Within DFT (PBEsol), Pb4CdS3Se2 (I4mm) is found to have a volume of the unit cell of 513.1 Å³ and a number of atoms in the cell of 20.
C<sub>16</sub>H<sub>8</sub>F<sub>6</sub>O<sub>6</sub>S<sub>2</sub> (P-1) was studied in r²SCAN+D4, where its volume of the unit cell (Z = 1) equals 423.0 Å³.